Formula; Space group; Functional; Remark; Direct-transition absorption onset at α = 1 × 10⁴ cm⁻¹ [eV]; Computed E_onset − Eg [eV]; Direct-transition absorption onset at α = 10 × 10⁴ cm⁻¹ [eV]; Direct absorption coefficient at 589 nm [per μm]; Ideal solar cell efficiency for a 0.5 μm thick absorber with direct absorption only [%]
Cl1 F1 O2; Cc; r²SCAN+rVV10 shifted to the HSE06 gap; -; 5.28; 0.00; 5.48; 0.00; 0.0
Cu3 F10 Fr2 Ni1; P-1; r²SCAN+U shifted to the HSE06 gap; -; 4.45; 0.16; 4.65; 0.00; 0.0
Li5 O5 Ru1; C2/m; r²SCAN shifted to the HSE06 gap; -; 2.87; 0.09; 3.14; 0.00; 6.1
C10H8O2; P2_1; r²SCAN+rVV10 shifted to the HSE06 gap; -; 3.86; 0.17; 3.96; 0.00; 0.1
Np1 O6 Pr2; Pnnm; r²SCAN shifted to the HSE06 gap; 4f levels left out; 5.16; 1.08; 5.33; 0.00; 0.0
H2 K3 N1 O3 Ti1; P-1; r²SCAN shifted to the HSE06 gap; -; 5.91; 0.61; 6.12; 0.00; 0.0
RbNa2PuBr6; R3; r²SCAN+rVV10 shifted to the HSE06 gap; -; 5.29; 1.76; 6.14; 0.00; 0.1
C22H42N4NiO6; P-1; r²SCAN+rVV10 shifted to the HSE06 gap; -; 5.86; 1.15; 7.15; 0.00; 0.0
C14H14CdO8; P-1; r²SCAN+rVV10 shifted to the HSE06 gap; -; 3.92; 0.03; 4.05; 0.00; 0.1
Cl2 Cr1; P2_1/c; r²SCAN+U shifted to the HSE06 gap; -; 3.63; 0.11; 3.72; 0.00; 0.7
Co1 Ge1 O4 Zn1; P4_122; r²SCAN+U shifted to the HSE06 gap; -; 4.29; 0.85; 4.94; 0.00; 0.0
Br4 Cs1 Li1 Sr1; P2_1/m; r²SCAN+rVV10 shifted to the HSE06 gap; -; 5.67; 0.23; 6.45; 0.00; 0.0
C11H11CuN3O8; P-1; r²SCAN+rVV10 shifted to the HSE06 gap; -; 3.23; 0.24; 4.05; 0.00; 1.9
Ac1 O6 Tm1 W1; P312; r²SCAN shifted to the HSE06 gap; 4f levels left out; 5.01; 0.31; 5.26; 0.00; 0.0
C2H6ClN5O4; P-1; r²SCAN+rVV10 shifted to the HSE06 gap; -; 5.83; 0.15; 5.91; 0.00; 0.0
S4 Sn1 Zn2; I-42m; r²SCAN shifted to the HSE06 gap; -; 2.87; 0.05; 3.47; 0.00; 6.1